With DFT (PBEsol), we obtain for ZrAuIn [F-43m] a Hill-averaged Poisson ratio of 0.303, a longitudinal sound speed in the polycrystalline material of 4.376 km/s, a speed of sound (shear waves, polycrystal) of 2.326 km/s and a ΘD (elastic) of 275.9 K. Calculations on AlAsO4 [F-43m, #216] with PBEsol+U yield a Hill-averaged Poisson ratio of 0.366, a longitudinal sound speed in the polycrystalline material of 8.056 km/s, a speed of sound (shear waves, polycrystal) of 3.698 km/s and a ΘD (elastic) of 456.4 K. With r2SCAN meta-GGA, we obtain for Ta2Co3Cu [R-3m, #166] a Hill-averaged Poisson ratio of 0.289, a longitudinal sound speed in the polycrystalline material of 5.638 km/s, a speed of sound (shear waves, polycrystal) of 3.072 km/s and a ΘD (elastic) of 438.7 K. When LaSb (Fm-3m) is measured, the Debye temperature is 211 K. Calculations on rock-salt LaSb [Fm-3m] with DFT (PBEsol) yield a Hill-averaged Poisson ratio of 0.269, a longitudinal sound speed in the polycrystalline material of 3.929 km/s, a speed of sound (shear waves, polycrystal) of 2.209 km/s and a ΘD (elastic) of 226.9 K. Calculations on RuIr3 [Pm-3m, #221] (on the lattice of FeIr3) with DFT (PBEsol) yield a Hill-averaged Poisson ratio of 0.247, a longitudinal sound speed in the polycrystalline material of 6.463 km/s, a speed of sound (shear waves, polycrystal) of 3.748 km/s and a ΘD (elastic) of 524.3 K. Calculations on LaAu4In [F-43m, #216] with PET-OMat-S (machine-learned potential) yield a Hill-averaged Poisson ratio of 0.427, a longitudinal sound speed in the polycrystalline material of 2.939 km/s, a speed of sound (shear waves, polycrystal) of 1.051 km/s and a ΘD (elastic) of 127.4 K. With r2SCAN meta-GGA, we obtain for Gd4O4SeS [C2/m, #12] a Hill-averaged Poisson ratio of 0.269, a longitudinal sound speed in the polycrystalline material of 5.167 km/s, a speed of sound (shear waves, polycrystal) of 2.903 km/s and a ΘD (elastic) of 369.6 K. Calculations on Y2PtP [Amm2, #38] with DFT (PBEsol) yield a Hill-averaged Poisson ratio of 0.285, a longitudinal sound speed in the polycrystalline material of 4.784 km/s, a speed of sound (shear waves, polycrystal) of 2.623 km/s and a ΘD (elastic) of 316.0 K.